Simulation summary

Crystal, Space group, Case, Functional, Remark, Result
ordered Sr0.75Ca0.25Se, P4/mmm, -, r2SCAN+rVV10, -, mean Bader basin volume (Sr) 19.1 Å³; mean Bader basin volume (Ca) 14.8 Å³; mean Bader basin volume (Se) 40.6 Å³
Zn0.933Cr0.067Te, F-43m, random alloy, r2SCAN+rVV10, -, mean nearest neighbour distances (Zn–Te) 2.63 Å; mean nearest neighbour distances (Cr–Te) 2.69 Å
Fe3B7O13Cl, R3c, at a temperature of 300 K, r2SCAN+U, -, lattice thermal conductivity within one 100 nm grain (a) 4.9 W/(m K); lattice thermal conductivity within one 100 nm grain (b) 4.9 W/(m K); lattice thermal conductivity within one 100 nm grain (c) 5.4 W/(m K)
PrPt2B2C, I4/mmm, -, r²SCAN, -, absorption of a small sphere in water (400 to 700 nm) 15 μm²/μm³; absorption of a small sphere in water (700 to 1350 nm) 9.7 μm²/μm³
TiAs2S6, R3, +0.75% biaxial strain in the (0001) plane, rVV10, -, "energy relative to the unstrained cell 0.624 meV/atom; mean in-plane stress, positive in tension 0.542 GPa"
Cd3TeS2, Fdd2, N on Te's site, HSE06, further charges may be stable, transition level above valence band (0/-1) 0.14 eV; transition level below conduction band (0/-1) 1.53 eV
TbNi(SO4)(OH)3, P212121, -, r2SCAN+U shifted to the HSE06 gap, -, refractive index at long wavelengths 1.68; electronic permittivity 2.83; refractive index at 589 nm 1.70; birefringence at long wavelengths 0.010; birefringence at 589 nm 0.011; Abbe number 65
Tl2TcCl2F4, C2/m, -, r2SCAN shifted to the HSE06 gap, -, onset of direct absorption at 1 per μm 3.52 eV; theoretical onset above band gap 0.08 eV; onset of direct absorption at 10 per μm 4.56 eV; direct absorption at 589 nm 0.00 per μm; efficiency of an ideal solar cell 0.5 μm thick by direct absorption 0.9 %
(101)-oriented HgBeSe2 surface, I-42d, "outermost layer a half-occupied layer of Se, subsurface Hg, from the bulk band edges", r²SCAN, -, surface ionization energy 6.22 eV
BaAg3Si, P4/nmm, -, r²SCAN, -, shear modulus 22.3 GPa; Young's modulus 59.6 GPa; Poisson ratio 0.34; density 7.01 g/cm³; hydrostatic bulk modulus 61.3 GPa; universal anisotropy index 1.2
Ni14AlSi, P4/mmm, -, r²SCAN, -, theoretical band gap 0.00 eV
Mo3RuB3, Cmcm, -, r²SCAN, -, field gradient Vzz (Ru) 5.36 ×10²¹ V/m²; field gradient's asymmetry (Ru) 0.52; quadrupole coupling size (Ru) 59.7 MHz; highest NQR line (Ru) 17.1 MHz
monoclinic K2SnCl6, -, -, r2SCAN+rVV10, -, elastic constant (C44) 10.4 GPa; elastic constant (C55) 10.5 GPa; elastic constant (C66) 5.0 GPa; elastic constant (C15) 0.8 GPa; elastic constant (C25) -0.1 GPa; elastic constant (C35) -1.5 GPa
(001)-oriented KBiP2S6 surface, P21, "outermost layer a half-occupied layer of K, subsurface S", r²SCAN, -, surface energy 0.19 J/m²
Cu11Mg4O15, Pm, -, r²SCAN, -, shear modulus 61.5 GPa; Young's modulus 155 GPa; Poisson ratio 0.26; density 5.74 g/cm³; hydrostatic bulk modulus 96.5 GPa; universal anisotropy index 1.2
CdGa2SnAs4, I-42m, -, r2SCAN+rVV10, -, density 5.54 g/cm³; energy above competing phases 24 meV/atom; cohesive energy 3.17 eV/atom